DFT (r2SCAN) predicts that Co6Ga6Mg (P6/mmm) (remark: another spin order may be lower) has a total spin moment of 8.96 μB per formula unit. DFT (PBEsol) gives iron monoantimonide (FeSb) (P63/mmc) (remark: other calculations of this phase find no net moment) a magnetic moment per formula unit of 1.14 μB. LDA (VWN) predicts that FePtPdNi (Pmmm) has a net magnetic moment of 4.58 μB per formula unit. DFT (r2SCAN) predicts that Ba2Pd6As5 (I4/mmm) has a total spin moment per formula unit of 0.00 μB.